When CsKNb2O6 in Amm2 is calculated with HSE06, the calculated Eg is 4.44 eV.
We ran r2SCAN on Hf2ZrInC in P4/mmm and found that its zz component of the C electric-field-gradient tensor in its principal axis system is 0.08 ×10²¹ V/m² and its η of the EFG at C is 0.00.
When MgHfAl in Pmmn is calculated with r2SCAN, the ΔEf is -0.28 eV/atom.
We ran r2SCAN+U on RaCoPoO6 in C2 and found that its energy separation to the next valence band of the same spin is 0.06 eV.
When InSn2Te3 in P-3m1 is calculated with r2SCAN, the modulus of rigidity (G) is 20 GPa and the E-modulus is 52 GPa.
We ran r2SCAN+rVV10 on C30H40S2 in P-1 and found that its zz component of the S electric-field-gradient tensor in its principal axis system is 17.2 ×10²¹ V/m², its η of the EFG at S is 0.74, its size of the S NMR quadrupolar coupling CQ is 28.8 MHz and its highest-frequency S NQR line is 15.7 MHz.
We ran r2SCAN on AlWO4 in C2/m and found that its electron self-trapping energy is 0.42 eV and its electron polaron level below the CBM is 1.08 eV.
We ran r2SCAN+U on Cu2CoSiO5 in C2/m and found that its magnetic moment is 0.00 μB/atom.
When Ba3SnAs4 in Pnma is calculated with r2SCAN+rVV10, the hull distance is 28 meV per atom, the atomisation energy per atom is 3.88 eV/atom, the calculated density is 5.43 g cm⁻³ and the E_form (SOC) is -1.077 eV/atom.
When C14H12Br2HgN2O4 in C2/c is calculated with r2SCAN+SOC, the valence-band spin-splitting energy is 0.00 meV, the k-linear spin-splitting coefficient of the valence band is 0.00 eV Å, the spin-orbit-induced spin splitting in the conduction band is 0.00 meV and the k-linear conduction-band spin-splitting coefficient is 0.00 eV Å.
We ran r2SCAN+SOC on electrons in CuGaTeSe in R3m (remark: The undoped crystal's own electrons and holes change the coefficient by 10 μV/K or more up to 10²¹ per cm³ at 300 K, up to 10²¹ at 600 K and up to 10²¹ at 900 K, and the second set's often at heavier doping and lower temperature too. Those values hang on the overlap, and on giving electrons and holes the same relaxation time. r2SCAN can close a real gap. HSE06 gives these bands no gap) and found that its thermopower at 300 K for a doping level of 1e+18 cm⁻³ is -40 μV/K, its thermopower at 300 K for a doping level of 1e+19 cm⁻³ is -41 μV/K, its thermopower at 300 K for a doping level of 1e+20 cm⁻³ is -44 μV/K and its thermopower at 300 K for a doping level of 1e+21 cm⁻³ is -45 μV/K.
When La2AuSi3 in P-6m2 (spin-orbit: if heavy) is calculated with Eliashberg theory (on r2SCAN's linear response, with PBEsol's spin-orbit correction), the superconducting critical temperature Tc from the isotropic Eliashberg equations is 4.6 K, the anisotropic Eliashberg Tc (r2SCAN, with any spin-orbit correction) is 6.2 K, the electron-phonon mass enhancement parameter λ is 0.67, the r2SCAN logarithmically averaged phonon energy ħω_log, with the spin-orbit coupling correction if any is 19.0 meV, the electronic heat capacity coefficient calculated with r2SCAN, after any correction for spin-orbit interaction is 13.26 mJ/(mol K²) and the London magnetic penetration depth of the defect-free crystal (r2SCAN plus any SOC correction) is 66 nm.
We ran r2SCAN+SOC on InGa3P2Sb2 in P3m1 and found that its electronic density of states near the Fermi level (within about 0.2 eV) is 0.022 states/eV per atom.
We ran r2SCAN+rVV10 on Sr8Bi4OF2 in I4/mmm and found that its splitting of the top two valence bands is 0.00 eV.
When PbSiSe3 in C2/m is calculated with r2SCAN+rVV10, the occupation n_6s per Pb atom is 1.9, the centroid of the occupied Pb 6s PDOS (E_VBM = 0) is -7.09 eV, the occupation n_6p per Pb atom is 1.6, the occupation n_3p per Si atom is 2.3, the occupation n_4p per Se atom is 4.5 and the centroid of the occupied Se 4p PDOS (E_VBM = 0) is -2.15 eV.
We ran r2SCAN with HSE06 band edges on a Zr_Sc center in ScGeSbO6 in P42nm (growth conditions most conducive to defect formation) (remark: further charges may be stable) and found that its defect formation energy at the valence band maximum (q = +1) is -1.93 eV and its defect formation energy at the valence band maximum (q = -1) is 5.35 eV.
When CsRb2CrCl8 in P2/m is calculated with r2SCAN+U+rVV10, the distance between the nearest chromium and chlorine atoms is 2.32 Å, the minimum Cl–Cl interatomic distance is 2.59 Å, the distance between the nearest rubidium and chlorine atoms is 3.19 Å and the distance between the nearest cesium and chlorine atoms is 3.67 Å.
We ran LAK on ReAlPb in P4/nmm and found that its calculated Eg is 0.00 eV.
We ran PBEsol on a (10-10) surface slab of Ca2Pd4InSn (around 8 angstroms thick, outermost calcium swapped out for magnesium) and found that its nearest-neighbor distance averaged over all atoms is 2.632 Å, its thickness t measured between outermost atomic centres is 6.241 Å and its nearest-neighbour separation between a substitutional atom and the host film is 2.573 Å.
When an atomically thin sheet of InGaSSe2 is calculated with LDA (remark: doubtful), the VBM depth below vacuum is 5.02 eV.
We ran r2SCAN on LiLa2PuS5 in Cmc21 and found that its conduction-band effective mass is 0.61 m_e.
We ran SevenNet-0 (machine-learned potential) on PbLa2ZrO6 in R32 and found that its lowest q = 0 optical phonon frequency ν_opt (minus sign if imaginary) is -225.8 1/cm.
When Ti2TaW6 in C2/m is calculated with r2SCAN, the ωp is 4.60 eV, the rms Fermi velocity ⟨v_F²⟩^(1/2) is 3.93 ×10⁵ m/s, the resistivity–mean free path product (ρλ) is 10.0 ×10⁻¹⁶ Ω m², the smallest intraband plasma frequency is 4.27 eV, the maximum Drude plasma frequency is 5.02 eV and the ρλ along the most favorable axis is 8.45 ×10⁻¹⁶ Ω m².
When Na2CaRuO4 in Imma is calculated with HSE06, the calculated lowest direct bandgap is 2.51 eV.